compound; space group; case; functional; remark; result
H6IrNaTl2; P-3m1; -; r2SCAN; -; "electrons per atom (filled shells, Ir 5d) 8.0; band centre from the valence band top (filled shells, Ir 5d) -1.86 eV; electrons per atom (filled shells, Tl 6s) 1.9; band centre from the valence band top (filled shells, Tl 6s) -3.72 eV; electrons per atom (filled shells, Tl 6p) 1.0; band centre from the valence band top (filled shells, Tl 6p) -2.49 eV"
AgInTe2; R3m; -; PET-OMat-S (machine-learned potential); -; lowest optical phonon at the zone centre (negative if imaginary) 23.20 cm⁻¹
LiMg8Mn2O15ScV3; Cm; -; HSE06; -; net moment 0.00 μB per atom
Mo3V4W4; I4/mmm; -; r2SCAN; -; "mean Bader basin volume (V) 11.0 Å³; mean Bader basin volume (W) 17.9 Å³; mean Bader basin volume (Mo) 15.7 Å³"
C4Mo2SiTi; P3m1; -; LDA+SOC; -; density of states within about 0.2 eV of the Fermi level 0.260 states/eV per atom
Ag2MgO2; P21/c; -; r2SCAN; -; net moment 0.00 μB per atom
alpha-tin monoxide; -; Y_{Sn}–F_{O} complex; HSE06; "F_O–Y_Sn(0) has rearranged away from the named sites; shallow levels aren't counted"; lowest stable charge 0 e
ordered Mg0.5Zn0.5Se; P3m1; -; r2SCAN; -; volume 22.5 Å³ per atom
CaCoH6Na; F-43m; -; r2SCAN; -; theoretical smallest direct gap 2.522 eV
C16H11MnMoO9S2; P-1; -; r2SCAN+rVV10; -; "nearest neighbours (H–C) 1.08 Å; nearest neighbours (C–O) 1.15 Å; nearest neighbours (C–C) 1.33 Å; nearest neighbours (Mn–C) 1.76 Å; nearest neighbours (C–S) 1.78 Å; nearest neighbours (Mo–C) 1.99 Å"
AlAu3BaGa; Cmcm; -; r2SCAN; -; "colour CIELAB (L*) 80; colour CIELAB (a*) 1; colour CIELAB (b*) 1; colour CIELAB (C*) 1"
TmOI (thulium oxyiodide); P4/nmm; -; r2SCAN+rVV10; without LO-TO splitting; top optical phonon 548 cm⁻¹
Pd8Se; I4/mmm; -; r2SCAN; -; "mean ε2 of the transitions between bands from 800 to 2500 nm 80.3; mean absorption of a small sphere in water from 700 to 1350 nm 2.3 μm² per μm³; mean absorption of a small sphere in water from 400 to 700 nm 16.3 μm² per μm³"
MnGe (manganese monogermanide); P6/mmm; -; PBEsol; -; "electron phonon coupling lambda (carriers by spin, minority) 0.30; transport electron phonon coupling (carriers by spin, minority) 0.33"
InMgS4Y; Imma; Ca_{Y} defect; r2SCAN with HSE06 band edges; further charges may be stable; "zero phonon line (electron capture at charge 0) 1.25 eV; relaxation energy (electron capture at charge 0) 0.60 eV; mean phonon energy (electron capture at charge 0) 25 meV; lower bound on the Huang Rhys factor (electron capture at charge 0) 24.4; classical barrier to nonradiative capture (electron capture at charge 0) 0.17 eV; emission peak if radiative (electron capture at charge 0) 0.64 eV"
F6H4O4PSb; C2/c; -; r2SCAN+rVV10; -; "field gradient Vzz (Sb) 3.86 ×10²¹ V/m²; field gradient's asymmetry (Sb) 0.17; quadrupole coupling size (Sb) 50.6 MHz; highest NQR line (Sb) 15.1 MHz; field gradient Vzz (P) 2.04 ×10²¹ V/m²; field gradient's asymmetry (P) 0.74"
LiPt2; Fd-3m; -; r2SCAN; -; "density 13.13 g/cm³; energy above competing phases 72 meV/atom; cohesive energy 4.77 eV/atom; states at Fermi level 0.35 per eV per atom"
Hg2MgSe3; Imm2; Nd_{Hg} defect; r2SCAN+rVV10 with HSE06 band edges; 4f levels left out; "transition level above valence band (+1/0) 0.96 eV; transition level below conduction band (+1/0) 0.01 eV"
BaCuSn2; Cmcm; -; r2SCAN; -; "resistivity at 300 K (a) 28 μΩ cm; resistivity at 300 K (b) 76 μΩ cm; resistivity at 300 K (c) 22 μΩ cm"
TiSb2 (titanium diantimonide); I4/mcm; V_{Ti}^{×} defect, Ti-rich; r2SCAN; -; "unrelaxed formation energy 2.35 eV; change of net moment 0.0 μB"
orthorhombic nickel monosilicide (111) on a cubic dititanium carbide (100) substrate; -; -; r2SCAN+rVV10; -; "work of separation 3.46 J/m²; shortest distance across 1.85 Å; contact potential 0.65 eV"
Li4S8SbSc3; R-3m; -; r2SCAN shifted to the HSE06 gap; -; "refractive index at 589 nm (across c) 3.05; refractive index at 589 nm (along c) 2.65"
Mg2N3Nb; C2/c; S_{N} defect, Wyckoff position 4e at (0, 0.1, 0.25); r2SCAN with HSE06 band edges; further charges may be stable; transition level above valence band (+1/0) 2.12 eV
AgPt2Sn3Th2Tm; P3m1; carriers: holes; PBEsol, with HSE06's band energies; -; "hole mobility from full matrix elements, along the best axis 470 cm²/(V s); hole mobility in the basal plane, where the crystal is tetragonal, trigonal or hexagonal 470 cm²/(V s); weighted hole mobility, the mobility times the density-of-states mass to the power 3/2 270 cm²/(V s); momentum relaxation time of holes 96 fs; size of the Seebeck coefficient with 10¹⁸ holes per cm³, by that model 430 μV/K; holes' density-of-states mass on HSE06's bands 0.78 mₑ"
NaNpPdSe3; P21/m; -; r2SCAN+rVV10; -; theoretical band gap 0.00 eV
AgCd2F8Tl; Pmmm; -; r2SCAN; -; energy of formation -2.09 eV per atom
LiFeP2O7 (lithium iron(III) pyrophosphate); C2; -; r2SCAN+U shifted to the HSE06 gap; -; "refractive index at long wavelengths 1.75; electronic permittivity 3.08; refractive index at 589 nm 1.79; birefringence at long wavelengths 0.043; birefringence at 589 nm 0.049; Abbe number 27"
Hf3NPt2Ti; Immm; -; r2SCAN; -; "field gradient Vzz (Ti) -8.68 ×10²¹ V/m²; field gradient's asymmetry (Ti) 0.34; quadrupole coupling size (Ti) 51.8 MHz; highest NQR line (Ti) 11.0 MHz; field gradient Vzz (N) 2.95 ×10²¹ V/m²; field gradient's asymmetry (N) 0.14"
Ag5Au4Pd2; P2/m; -; r2SCAN; -; states at Fermi level with spin-orbit coupling 0.30 per eV per atom
Ca2N3Ta; Cmc21; -; r2SCAN; -; "powder d 3.80 pm/V; largest d with pump and harmonic polarised alike 8.71 pm/V; Miller ratio 0.059 pm/V"
HfPt2Zn; Fm-3m; -; r2SCAN; -; "states at the Fermi level per eV per atom of its element (Hf 5d) 0.62; states at the Fermi level per eV per atom of its element (Pt 5d) 0.29; states at the Fermi level per eV per atom of its element (Zn 3d) 0.007"
Al4PtSi; R-3m; -; r2SCAN; -; "resistivity from phonons at 300 K (in the basal plane) 11.91 μΩ cm; resistivity from phonons at 300 K (along c) 29.02 μΩ cm; electron-phonon coupling constant λ 0.484; electrons' mean free path at 300 K 9.868 nm"